Simulation summary

crystal	space group	theory	result	measured
Nb2SnC MAX phase	P6_3/mmc	DFT-r2SCAN	λ 0.47; Σλ_ν/λ for the three lowest phonon branches (ν = 1–3) 14 %; superconducting transition temperature 1.1 K; Tc (anisotropic) 1.4 K; Tc (McMillan) 1.3 K; Tc^AD 1.4 K	superconducting temperature = 7.8 K
α-Ta5Si3	I4/mcm	DFT-r2SCAN	λ 0.33; Σλ_ν/λ for the three lowest phonon branches (ν = 1–3) 7 %; superconducting transition temperature 0.00 K; Tc (anisotropic) 0.00 K; renormalized Sommerfeld coefficient γ0(1 + λep) 8.1 mJ/(K² mol of formula units); spin-summed density of states at the Fermi energy 0.32 per eV per atom	-
cubic Ti4P3	I-43d	DFT-r2SCAN	λ 0.60; Σλ_ν/λ for the three lowest phonon branches (ν = 1–3) 11 %; superconducting transition temperature 4.2 K; Tc (anisotropic) 4.1 K; Tc (McMillan) 4.5 K; Tc^AD 4.6 K	-
hexagonal TbIr3B2	P6/mmm	DFT-r2SCAN	λ 0.95; Σλ_ν/λ for the three lowest phonon branches (ν = 1–3) 63 %; superconducting transition temperature neglecting 4f magnetic moments 5.6 K; Tc (anisotropic gap, no 4f moments) 6.8 K; critical temperature Tc from McMillan's formula with 4f magnetism ignored 6.1 K; superconducting transition temperature from the Allen–Dynes equation without 4f moments 6.5 K	-